{"formula": "K2CdSi", "sg": "Cmcm", "xc": "r2SCAN", "minimum Cd–Si interatomic distance [Å]": 2.55, "shortest K–K bond length [Å]": 3.56}
{"formula": "Sc4ZrNi5", "sg": "P4/mmm", "xc": "r2SCAN", "dip position in the reflection spectrum [nm]": 480, "reflectivity at the dip wavelength [%]": 36}
{"formula": "MnGa", "sg": "R-3m", "case": "evaluated at temperature T = 300 K", "xc": "r2SCAN", "remark": "metallic, and in good metals electrons carry most of the heat; the lattice part leaves out scattering by electrons, so may be too high", "intragrain lattice thermal conductivity along a for a grain size of 100 nm [W/mK]": 1.3, "b-axis lattice thermal conductivity of a single 100 nm grain [W/mK]": 1.3, "grain-interior phonon thermal conductivity parallel to c at 100 nm grain size [W/mK]": 1.4}
{"formula": "NbVMo", "sg": "Imma", "xc": "r2SCAN", "unscreened free-carrier plasma energy ħω_p [eV]": 4.33, "smallest principal value of unscreened ħω_p [eV]": 4.09, "lowest plasmon frequency [eV]": 10.29, "opaque-surface solar absorptance α_sol [%]": 38, "fraction of daylight transmitted by a 10-nm-thick film [%]": 11, "width of the hyperbolic region [eV]": 0.00}
{"formula": "GdAg3Br6", "sg": "C2", "xc": "r2SCAN+rVV10", "Θ_CW [K]": -0.13}
{"formula": "Sc4Rh2CuZn", "sg": "R-3m", "xc": "r2SCAN", "free-carrier plasma frequency [eV]": 5.16, "r.m.s. Fermi speed [×10⁵ m/s]": 5.31, "figure of merit ρ_0λ [×10⁻¹⁶ Ω m²]": 10.3, "ω_p,min [eV]": 5.06, "ħω_p (max) [eV]": 5.21, "product of bulk resistivity and mean free path (ρ_0λ) along the optimal axis [×10⁻¹⁶ Ω m²]": 10.1}
{"formula": "AuInTe4", "sg": "C2/m", "case": "under biaxial strain of -3% in the (001) plane", "xc": "PET-OMat-S (machine-learned potential)", "lowest optical phonon frequency at Γ (imaginary shown as negative) [cm⁻¹]": 10.47}
{"formula": "SrCu2O2", "sg": "Fddd", "case": "Ga replacing Cu, substitution level 1/12", "xc": "HSE06", "remark": "doubtful: it includes the strain energy of another functional's geometry", "substitution energy E_sub [eV]": 0.38}
{"formula": "SnB2O4", "sg": "R-3", "xc": "r2SCAN", "calculated min. direct gap [eV]": 3.57}
{"formula": "GaAs(100) with a Pb2ZrTiO6(110) [perovskite (100)] overlayer", "xc": "r2SCAN+rVV10", "interface separation energy [J m⁻²]": 1.24, "shortest interatomic distance across the interface [Å]": 1.89, "interfacial dipole [eV]": -1.03}
{"formula": "Cu2GeTe3", "sg": "Fdd2", "xc": "r2SCAN+rVV10", "formation energy per atom [eV/atom]": -0.09, "experiment": "Cu2GeTe3 (phase not stated): formation enthalpy = -92 kJ/mol (298 K, EMF)"}
{"formula": "SrMn3(CO3)4", "sg": "R32", "xc": "HSE06", "largest sphere-integrated Mn moment magnitude [Bohr magnetons]": 4.26}
{"formula": "Ca5YS6", "sg": "C2/m", "xc": "r2SCAN", "width of the hyperbolic region [eV]": 0.00, "mean imaginary part of the interband dielectric function from 800 to 2500 nm": 0.08}
{"formula": "La3Ni4Zn7", "sg": "C2/m", "xc": "r2SCAN", "5d-projected local density of states at the Fermi level per eV per lanthanum atom": 0.95, "4f-projected local density of states at the Fermi level per eV per lanthanum atom": 0.11, "3d-projected local density of states at the Fermi level per eV per nickel atom": 0.46, "3d-projected local density of states at the Fermi level per eV per zinc atom": 0.009}
{"formula": "NaAg3O4", "sg": "Pmmm", "xc": "r2SCAN", "formation energy per atom [eV/atom]": -0.46}
{"formula": "Rh3Si7", "sg": "Im-3m", "xc": "r2SCAN", "σ_abs/V for a small spherical nanoparticle in water at λ = 400–700 nm [μm²/μm³]": 5.4, "σ_abs/V for a small spherical nanoparticle in water at λ = 700–1350 nm [μm²/μm³]": 1.6}